ordered W0.25Mo0.75S2 (space group Imm2) | PET-OMat-S+D3(BJ) (machine-learned potential) | cell volume V 420.7 Å³ | number of atoms in the cell 24
Fe3Cu (space group Cmmm) | r2SCAN meta-GGA | cell volume 93.76 Å³ | number of atoms in the cell 8